Compound  Symmetry  Case  Functional  Theoretical band gap [eV]
Bi₂HgO₄  No. 12  -  HSE06  3.04
catamarcaite Cu₆GeWS₈  -  -  HSE06  2.08
TaNi2Zn  P4/mmm  -  r²SCAN  0.00
ScHfIr₂  No. 139  (1 0 0) slab, 4.4 Å thick  HSE06  0.00